First-principles data

Task: estimate the r2SCAN result for TaNb2Au in Cmmm, No. 65.
Answer: mean Ta Bader volume 17.9 Å³, mean Nb Bader volume 16.5 Å³ and mean Au Bader volume 20.0 Å³

Task: estimate the OFR2 result for Co2PdCu2 in C2/m, No. 12 (spins parallel).
Answer: total magnetic moment per atom 0.7 μB per atom

Task: estimate the HSE06 result for the Al 2p3/2 core level of alpha-AlF3 in R-3c.
Answer: core-level binding energy referenced to the VBM 70.44 eV

Task: estimate the r2SCAN result for IrAsTe in Pmn21, No. 31 (-2% biaxial strain in the (100) plane).
Answer: lowest ω_opt(Γ) (< 0 if imaginary) 101.2 1/cm

Q: What does HSE06+D3 give for Y2Mg2NiCuBi4 in R3m?
A: The average volume per atom is 24 Å^3/atom.

Task: estimate the r2SCAN result for double perovskite NaLa2IrO6 (at 600 K).
Answer: 50% quantile of the κL-weighted phonon frequency distribution 49 1/cm and 90% quantile of the κL-weighted phonon frequency distribution 145 1/cm

Q: What does r2SCAN give for In3GaO6 in R-3, No. 148?
A: The in-plane (ab) electron effective mass is 0.21 m_e and the me*[001] is 0.23 m_e.

Q: What does rVV10 give for YAsSe4 in P-1, No. 2 (at 0.5 GPa)?
A: The average volume per atom is 27 Å^3/atom.

Task: estimate the r2SCAN result for ZrTaSn in P4/nmm.
Answer: smallest tantalum–tantalum separation d_min 2.83 Å, dNN(Ta–Sn) 2.90 Å and dNN(Zr–Sn) 2.93 Å

Q: What does r2SCAN give for MgPtZn in Cmcm?
A: The ρλ along the worst axis is 15.9 ×10⁻¹⁶ Ω m².

Q: What does r2SCAN give for Ca2Pd2AgAu5 in P4/mbm, No. 127?
A: The reflectivity (450 nm) is 45 %, the reflectivity (550 nm) is 49 %, the reflectivity (633 nm) is 56 % and the reflectivity (650 nm) is 58 %.

Task: estimate the r2SCAN+rVV10 result for C14H12N2O3 in P-1, No. 2.
Answer: E above hull 198 meV atom⁻¹, cohesive energy per atom 5.18 eV per atom and density 1.56 g/cm^3